Calculated properties

Compound & Symmetry & measured & Functional & Remark & Result \\
\hline
CsDySnBr6 & P312 & - & r2SCAN+rVV10 & 4f levels left out & energy above hull 51 meV/atom; density 4.03 g/cm³; formation energy with spin-orbit coupling -1.666 eV/atom \\
K2O12P3PrZr & #198 & - & r2SCAN & 4f levels left out & energy above hull 25 meV/atom; density 3.39 g/cm³ \\
zircon-type O4SiZr & - & density 4.68 g/cm³ (zircon, theoretical density) & r2SCAN & - & energy above hull 0.0 meV/atom; cohesive energy 7.04 eV/atom; density 4.63 g/cm³ \\
thallium cadmium plutonium selenide (Tl2CdPuSe4) & #10 & - & r2SCAN+rVV10 & - & energy above hull 31 meV/atom; cohesive energy 3.52 eV/atom; density 8.09 g/cm³ \\
AsH6N2 & #2 & - & r2SCAN+rVV10 & - & energy above hull 63 meV/atom; cohesive energy 3.22 eV/atom; density 1.93 g/cm³ \\
rubidium lanthanum neodymium sulfide (Rb2LaNdS4) & #10 & - & r2SCAN+rVV10 & 4f levels left out & energy above hull 1 meV/atom; density 4.07 g/cm³ \\
NH4CH2NS2 & #9 & - & r2SCAN+rVV10 & - & energy above hull 35 meV/atom; cohesive energy 3.67 eV/atom; density 1.50 g/cm³ \\
cesium cerium uranium selenide (Cs4Ce3USe8) & #166 & - & r2SCAN+rVV10 & - & energy above hull 0.0 meV/atom; cohesive energy 4.66 eV/atom; density 5.43 g/cm³; formation energy with spin-orbit coupling -1.914 eV/atom \\
lanthanum zinc iron oxide (LaZnFe2O6) & #6 & - & r2SCAN+U & - & energy above hull 122 meV/atom; density 6.09 g/cm³ \\
At5K4Tl & #139 & - & r2SCAN+rVV10 & - & energy above hull 4 meV/atom; density 5.12 g/cm³; formation energy with spin-orbit coupling -1.184 eV/atom \\
Rb2PbMnCl6 & Fm-3m & - & r2SCAN+U+rVV10 & - & energy above hull 47 meV/atom; density 3.58 g/cm³; formation energy with spin-orbit coupling -1.768 eV/atom \\
sodium yttrium plutonium sulfide (Na2YPuS4) & #10 & - & r2SCAN & - & energy above hull 2 meV/atom; cohesive energy 4.71 eV/atom; density 4.53 g/cm³; formation energy with spin-orbit coupling -2.031 eV/atom \\